At the PBEsol level, AcSBr in P4/nmm (-2.4% uniaxial strain along [001]) shows a total (electronic + ionic) dielectric constant of 12.0.
According to GAM, BaO2 in Cmcm (-3.6% uniaxial strain along [010], other dimensions held) (remark: doubtful: it relaxed to a cell whose proportions differ from the given one's by over 8%) has a total (electronic + ionic) dielectric constant of 8.4. Experiment gives unstrained BaO2 (C11, I4/mmm) a static permittivity of 10.7 (at 2 MHz).
According to PBEsol, CuAgAl₂S₂Se₂ in P1 (remark: doubtful) has a total (electronic + ionic) dielectric constant of 9.3.
At the r2SCAN level, PbZrS₃ in Pnma shows a total (electronic + ionic) dielectric constant of 26.4.
According to r²SCANh, lutetium tungstate in P-42₁m has a total (electronic + ionic) dielectric constant of 7.2.
According to r²SCAN and PBEsol+U, MgMn₅Se₆ in C2/m has a total (electronic + ionic) dielectric constant of 24.5.
At the r2SCAN level, lanthanum yttrium sulfide in Cmcm shows a total (electronic + ionic) dielectric constant of 18.3.
According to LDA, CuGaC₄N₄ in P-43m has a total (electronic + ionic) dielectric constant of 3.4.